Computed values

Calculations on an As5Te7I(10-1) slab (space group Cm) (terminated by Te over Te and Te and, on the other side, terminated by I over Te) with r²SCAN+rVV10 yield a mean surface energy of 0.19 J/m² and a mean tensile surface stress averaged over directions of 0.2 N/m.
With r2SCAN meta-GGA, we obtain for an AgPdZr2F11(11-1) slab (space group C2/m) (terminated by F over AgF and F and, on the other side, terminated by F over F) a mean surface energy of 0.48 J/m², an empty surface states below conduction bottom of 0.77 eV and a mean tensile surface stress averaged over directions of 0.4 N/m.
With r²SCAN+U, we obtain for a ZnMo2O4(100) slab (space group Fd-3m) (terminated by Zn over Mo2O4 and, on the other side, terminated by Mo2O4 over Zn) a mean surface energy of 1.69 J/m², a filled surface states above valence top of 0.71 eV, an empty surface states below conduction bottom of 0.94 eV and a mean tensile surface stress averaged over directions of 0.1 N/m.
With r²SCAN+rVV10, we obtain for a Cu2CdGeTeSe3(001) slab (space group Cm) (terminated by half a plane of Cu over 2 Se and, on the other side, terminated by half a plane of Cu over TeSe) a mean surface energy of 0.44 J/m² and a mean tensile surface stress averaged over directions of 0.2 N/m.
Calculations on the (0001) surface of W2MoSe6 (space group P3m1) (ending in Se over W, Se, Se, W, Se and Se and, on the other side, ending in Se over Mo, Se and Se) with r²SCAN+rVV10 yield a mean surface energy of 0.13 J/m², a cleavage energy of 16.1 meV/Å² and a mean tensile surface stress averaged over directions of 0.0 N/m.
With r²SCAN+rVV10, we obtain for an ordered GeSe0.25S0.75(103) slab (space group Pm) (terminated by Ge over half a plane of S, GeSe (out of GeSeS) and Ge and, on the other side, terminated by S (out of GeSeS) over Ge, Ge, half a plane of S and GeSeS) a mean surface energy of 0.27 J/m² and a mean tensile surface stress averaged over directions of 0.3 N/m.
With r2SCAN meta-GGA, we obtain for a V3Sn(110) slab (space group Pm-3n) (terminated by half a plane of V over V and, on the other side, terminated by half a plane of V over 2 Sn) a mean surface energy of 2.12 J/m² and a mean tensile surface stress averaged over directions of 1.2 N/m.
With r2SCAN meta-GGA, we obtain for a (10-11)-oriented surface of titanium monophosphide (TiP) (space group P6_3/mmc) (terminated by Ti over P and, on the other side, terminated by P over Ti and P) a mean surface energy of 1.61 J/m² and a mean tensile surface stress averaged over directions of 0.7 N/m.
Calculations on a Mn5SiB2(110) slab (space group I4/mcm) (terminated by 2 Mn over Mn2Si2 and, on the other side, terminated by B over Mn4B2) with r2SCAN meta-GGA yield a mean surface energy of 2.59 J/m² and a mean tensile surface stress averaged over directions of 0.7 N/m.
Calculations on an YBiCu2O2S2(100) slab (space group P4mm) (terminated by BiCuOS over YCuOS and, on the other side, terminated by YCuOS over BiCuOS) with r2SCAN meta-GGA yield a mean surface energy of 0.76 J/m² and a mean tensile surface stress averaged over directions of -0.7 N/m.
With r2SCAN meta-GGA, we obtain for a Pt12Si5(100) slab (space group I4/m) (terminated by Si over Pt and, on the other side, terminated by Pt over Si) a mean surface energy of 1.58 J/m² and a mean tensile surface stress averaged over directions of 2.6 N/m.
With r²SCAN+rVV10, we obtain for a MgIn2SnAs4(101) slab (space group I-42m) (terminated by half a plane of As over Mg and, on the other side, terminated by half a plane of As over In, As and Sn) a mean surface energy of 0.94 J/m² and a mean tensile surface stress averaged over directions of 1.1 N/m.